Calculated properties

Task: estimate the LAK result for tetragonal Cd<sub>2</sub>Te<sub>3</sub>Zn in I-4m2, #119.
Answer: unit cell volume 420.1 Å³ and number of atoms in the cell 12

Task: estimate the DFT (PBEsol) result for hexagonal MnZn<sub>3</sub> in P6<sub>3</sub>/mmc, #194.
Answer: volume of the unit cell 105.9 Å³ and number of atoms in the cell 8

Q: What does DFT (PBEsol) give for monoclinic AlAs<sub>2</sub>BiGa<sub>2</sub>InSb in Pm, #6?
A: The cell volume V (Z = 1) is 221.5 Å³.

Q: What does DFT (LDA) give for BeAg2SiSe4 in I-4?
A: The unit cell volume is 338.9 Å³ and the number of atoms in the cell is 16.